{"formula": "KPaVO5", "sg": "C2/c, monoclinic", "xc": "DFT-r2SCAN", "principal EFG component Vzz at the K site [×10²¹ V/m²]": 3.00, "EFG asymmetry (K)": 0.80, "absolute value of the nuclear quadrupole coupling constant of potassium [MHz]": 4.37, "highest pure quadrupole resonance frequency of potassium [MHz]": 2.41, "principal EFG component Vzz at the V site [×10²¹ V/m²]": 5.55, "EFG asymmetry (V)": 0.69}
{"formula": "(110) La2AgF8 surface", "sg": "C2/m, monoclinic", "case": "F-terminated, with Ag beneath, from the bulk band edges", "xc": "DFT-HSE06", "surface ionization potential (IP) [eV]": 8.2}